{"formula": "rhombohedral Ag2CdCs2", "sg": "R-3m", "xc": "r2SCAN+rVV10", "nearest-neighbour bond length d(Ag–Cd) [Å]": 2.83, "nearest-neighbour bond length d(Cs–Ag) [Å]": 3.42}